DFT results

PrPtSi [I41md]; GGA-PBE; unit cell volume (Z = 4) 262.3 Å³
RbSb(AsO4)2 [P-3]; r²SCANh; unit cell volume (Z = 1) 192.2 Å³
ordered W0.75Mo0.25S2 [P-6m2]; PET-OMat-S+D3(BJ) (machine-learned potential); unit cell volume 211.1 Å³; number of atoms in the cell 12
Re1 S3 Se1 Ti1 [P3m1]; PBE+D3(BJ); unit cell volume 110.7 Å³; number of atoms in the cell 6; volume per atom 18.45 Å³
Ga1 Ni1 Ti1 [P6_3/mmc]; r²SCAN; unit cell volume (Z = 2) 81.48 Å³
Al1 As3 Y2 [P-6m2]; PET-MAD-S 1.6 (machine-learned potential); unit cell volume 138.6 Å³; number of atoms in the cell 6; volume per atom 23.11 Å³
Li1 Te2 Th1 [Fm-3m]; GGA-PBE; unit cell volume (16 atoms) 438.9 Å³
Nb2 Se7 Te1 W2 [Pm]; optB88-vdW; unit cell volume 275.9 Å³; number of formula units Z 1
ordered Rb0.5Na0.5InSi [P4mm]; r²SCAN; unit cell volume (6 atoms) 172.0 Å³
ordered Hf0.25Ti0.75O2 [C222]; SevenNet-l3i5 (machine-learned potential); unit cell volume (24 atoms) 296.4 Å³; volume per atom 12.35 Å³
Cu1 O6 P2 [C2/c]; r²SCAN+U; unit cell volume (Z = 4) 517.7 Å³
Al1 As1 Ge1 Sr2 [P2_1/m]; r²SCAN; unit cell volume 298.2 Å³; number of atoms in the cell 10
N2 O3 Zr8 [C2/m]; r²SCAN; unit cell volume 386.2 Å³; number of formula units Z 2; volume per atom 14.86 Å³
Fe1 Ni1 O6 Ti2 [R3]; GGA-PBEsol; unit cell volume (hexagonal axes, Z = 3) 299.7 Å³
Fe1 Mn4 Pd4 Pt1 [P4mm]; MACE-MPA-0 (machine-learned potential) (remark: not the ground state; doubtful: it relaxed to a cell whose proportions differ from the given one's by over 8%); unit cell volume 149.3 Å³; number of atoms in the cell 10
Hf2 Si2 Zr1 [P4/mbm]; r²SCAN; unit cell volume (Z = 2) 181.9 Å³; volume per atom 18.19 Å³
Al2 In1 P3 [P3m1]; GFN1-xTB (tight binding); unit cell volume 138.6 Å³; number of atoms in the cell 6
ordered PtSb0.5As0.5 [P-6m2]; SevenNet-0 (machine-learned potential); unit cell volume 79.55 Å³; number of atoms in the cell 4
La1 P1 Rh1 [I4_1md]; PET-MAD-S 1.6 (machine-learned potential); unit cell volume (12 atoms) 247.9 Å³
Cl2 Cs4 F8 Mg3 [Cmce]; r²SCAN; unit cell volume (68 atoms) 1399 Å³
Ni2ZrAl [Fm-3m]; r²SCAN; unit cell volume 225.0 Å³; number of atoms in the cell 16
Cs1 S4 Si1 Sm1 [P2_12_12_1]; HSEsol; unit cell volume 751.2 Å³; number of formula units Z 4
Ga2 In1 Y2 [P4/mbm]; r²SCAN; unit cell volume (Z = 2) 228.8 Å³; volume per atom 22.88 Å³
Mg1 N1 Se3 [R-3]; PBE+D3(BJ); unit cell volume (hexagonal axes, 30 atoms) 591.7 Å³
Al1 Au2 Sc3 Zn3 [Cm]; MACE-MPA-0 (machine-learned potential); unit cell volume 327.8 Å³; number of atoms in the cell 18
C1 N1 Ta1 W1 [P3m1]; PET-MAD-S 1.6 (machine-learned potential) (remark: doubtful: it relaxed to a cell whose proportions differ from the given one's by over 8%); unit cell volume 86.57 Å³; number of atoms in the cell 8
β-VO(PO4); r²SCAN; unit cell volume 333.5 Å³; number of atoms in the cell 28
Cs1 F4 Mn1 [P4/n]; r²SCAN+U; unit cell volume (Z = 4) 402.7 Å³; volume per atom 16.78 Å³
PdP2 [C2/c]; r²SCAN; unit cell volume 202.0 Å³; number of formula units Z 4
Hf1 Ni1 Si4 [R-3m]; GGA-PBEsol; unit cell volume (hexagonal axes, 18 atoms) 274.3 Å³
Bi2 Nb2 O9 Sr1 [Cmc2_1]; r²SCAN+D3; unit cell volume 763.8 Å³; number of atoms in the cell 56
K1 O1 Rb1 [F-43m]; r²SCAN; unit cell volume (12 atoms) 284.2 Å³; volume per atom 23.68 Å³